{"formula": "PbSiAs2", "sg": "R3m", "case": "sheet, 3 layers", "xc": "PBE+D3(BJ)", "cleavage energy E_cl [J m⁻²]": 0.3}
{"formula": "KYHf2O6", "sg": "P4/mmm, no. 123", "xc": "DFT-PBEsol", "conduction-band effective mass [mₑ]": 0.50}